| Crystal | Space group | Method | Remark | Pugh's ratio B/G | Longitudinal sound velocity [km/s] | S-wave velocity VS [km/s] | Average speed of sound [km/s] | Characteristic Debye temperature Θ [K] | Minimum lattice thermal conductivity [W m⁻¹ K⁻¹] |
|---|---|---|---|---|---|---|---|---|---|
| In4AsS3 | I4/mmm | DFT (r2SCAN) | metallic, and in good metals electrons carry most of the heat | 2.36 | 4.29 | 2.23 | 2.50 | 264 | 0.61 |
| Li₂CaSiS₄ | I4̄2m, tetragonal | DFT (r2SCAN) | - | 1.93 | 5.99 | 3.32 | 3.70 | 410 | 0.98 |
| Y₂RhPt | Amm2, orthorhombic | DFT (r2SCAN) | metallic, and in good metals electrons carry most of the heat | 3.26 | 4.05 | 1.89 | 2.13 | 228 | 0.56 |
| Ba₂Y(CO₃)₂F₃ | Pbcn, orthorhombic | DFT (r2SCAN) | - | 2.59 | 4.97 | 2.51 | 2.81 | 348 | 0.96 |
| Ni₉IrPt₂ | P4/mmm, tetragonal | DFT (r2SCAN) | metallic, and in good metals electrons carry most of the heat | 2.38 | 5.23 | 2.71 | 3.04 | 397 | 1.1 |
| BaMg₅In₂ | Immm, orthorhombic | DFT (r2SCAN) | metallic, and in good metals electrons carry most of the heat | 1.51 | 4.31 | 2.55 | 2.83 | 278 | 0.57 |
| NdIr4B4 | P42/n | DFT (r2SCAN) | metallic, and in good metals electrons carry most of the heat | 2.84 | 5.16 | 2.53 | 2.84 | 360 | 1.0 |
| ZnAl₂Se₂S₂ | C2, monoclinic | DFT (r2SCAN) | - | 1.65 | 4.93 | 2.86 | 3.17 | 334 | 0.74 |